{"formula": "Mg2Be4S3Se3", "sg": "P3m1", "xc": "r²SCAN", "volume of the conventional unit cell [Å³]": 222.2, "number of formula units Z": 1}